DFT results

ZnMoF6 (C2/m)
functional: r2SCAN+U
spontaneous magnetization: 0.20 T